DFT results

Within r²SCAN, Cu2AgIn3 in Cm is found to have a mean atomic volume of 19.1 Å3/atom.
Within r²SCAN+rVV10, LaNiSi2 in R3m is found to have a mean atomic volume of 18.5 Å3/atom.
TiWAl10 in P312 was studied in PET-OMat-S (machine-learned potential), where its mean atomic volume equals 15.8 Å3/atom.
ZnMnPd6 in P4/mmm was studied in optPBE-vdW, where its mean atomic volume equals 15.2 Å3/atom.